At the r2SCAN level, hexagonal AuErIn (P-62m, no. 189) shows a volume of the conventional unit cell (9 atoms) of 199.5 Å³.
According to r2SCAN+D3(BJ), monoclinic SiTe3Tl (C2/m, no. 12) has a unit cell volume (Z = 4) of 646.9 Å³ and a volume per atom of 32.35 Å³.
According to HSE06, orthorhombic CaO6SrTi2 (Cmcm, no. 63) has a unit cell volume (40 atoms) of 458.4 Å³ and a volume per atom of 11.46 Å³.
According to r2SCAN, monoclinic Hf4Sb7Sn (Pm, no. 6) has a unit cell volume of 285.1 Å³ and a number of formula units Z of 1.
At the HISS level, cubic Au7Ni (Fm-3m, no. 225) shows a cell volume V of 533.9 Å³ and a number of atoms in the cell of 32.
According to r2SCAN, LiCoTe (P4/nmm) has a volume of the unit cell (6 atoms) of 108.8 Å³.
According to PBE, orthorhombic LaRhZn2 (Cmcm, no. 63) has a unit cell volume of 319.0 Å³, a number of atoms in the cell of 16 and a volume per atom of 19.94 Å³.
At the rev-vdW-DF2 level, cubic In4NSb3 (P-43m, no. 215) shows a cell volume V of 243.2 Å³ and a number of formula units Z of 1.